We ran r2SCAN with HSE06 band edges on a substitutional Ti impurity at the Ta site in B2CsO6Ta [Pmn21, orthorhombic] (remark: further charges may be stable) and found that its (+1/0) level relative to the valence band maximum is 1.17 eV, its (+1/0) level's depth below the conduction band minimum is 3.77 eV, its (0/−1) level relative to the valence band maximum is 1.37 eV and its (0/−1) level's depth below the conduction band minimum is 3.57 eV. We ran r2SCAN on AuBa2Ge2Zn [P-6m2, hexagonal] and found that its Ge 4s PDOS per atom integrated over occupied states is 1.7, its occupied Ge 4s band centre relative to EF is -7.92 eV, its Ge 4p PDOS per atom integrated over occupied states is 3.9 and its occupied Ge 4p band centre relative to EF is -1.67 eV.